At the r2SCAN meta-GGA level, UNbC2 (R-3m) shows a cell volume (hexagonal axes) of 156.5 Å³ and a number of atoms in the cell of 12.

At the DFT (PBEsol) level, Ga2B2AsBi3 (C2) shows a unit cell volume (Z = 2) of 371.3 Å³.

At the DFT (PBEsol) level, CrPbSTe (R3m) (remark: not the ground state) shows a cell volume V (hexagonal axes, 12 atoms) of 272.0 Å³.

At the r2SCAN meta-GGA level, C14 Laves phase GdOs₂ shows a unit cell volume of 217.1 Å³ and a number of atoms in the cell of 12.

At the DFT (PBEsol) level, Cu₃NiTeSe₃ (R3m) shows a unit cell volume (hexagonal axes) of 474.6 Å³ and a number of atoms in the cell of 24.

According to r2SCAN meta-GGA, IrRhPt₁₀ (I4/mmm) has a volume of the conventional unit cell of 361.5 Å³, a number of atoms in the cell of 24 and a volume per atom of 15.06 Å³.

At the DFT (PBEsol) level, CoNi2Si6 (Immm) shows a unit cell volume (Z = 2) of 230.4 Å³.

According to SevenNet-l3i5 (machine-learned potential), KLiTa2O6 (Cmmm) has a conventional cell volume of 254.2 Å³ and a number of formula units Z of 2.